When Ni$_2$TiO$_4$ (nickel orthotitanate) (space group Fd$\bar{3}$m, #227) is calculated with DFT (PBEsol), the formation energy is -1.7 eV/atom.
When Bi$_4$In$_2$CaBa$_2$ (space group C2/m, #12) is calculated with r2SCAN+rVV10, the formation energy is -0.8 eV/atom.
When VBiCs$_2$O$_6$ (space group P2$_1$/m, #11) is calculated with r2SCAN meta-GGA, the formation energy is -1.9 eV/atom.
We ran r2SCAN+rVV10 on VNbS$_4$ (space group Pmma, #51) and found that its formation energy is -1.1 eV/atom.
We ran r2SCAN+D3(BJ)-ATM+SOC on ZrNbCN (space group Pmm2, #25) and found that its formation energy is -1.2 eV/atom.
When YEuLi$_2$F$_8$ (space group I$\bar{4}$, #82) is calculated with r2SCAN meta-GGA, the formation energy is -3.9 eV/atom.
When CuReO$_4$ (copper(I) perrhenate) (space group I$\bar{4}$, #82) is calculated with r2SCAN+U+rVV10, the formation energy is -1.4 eV/atom.
We ran HSE06 hybrid DFT on AuCuCaGeS$_4$ (space group C2, #5) (remark: doubtful: it includes the strain energy of another functional's geometry) and found that its formation energy is -0.7 eV/atom.
We ran r2SCAN meta-GGA on Ba3CaPb2 (space group Ibam) and found that its formation energy is -0.7 eV/atom.
When Sc6AgGa5 (space group Cmmm) is calculated with r2SCAN meta-GGA, the formation energy is -0.6 eV/atom.
We ran r2SCAN meta-GGA on NpCuSr$_2$S$_5$ (space group Cmc2$_1$, #36) and found that its formation energy is -1.8 eV/atom.
We ran DFT-LDA on Mg$_4$N$_2$BrI (space group R$\bar{3}$m, #166) and found that its formation energy is -1.0 eV/atom.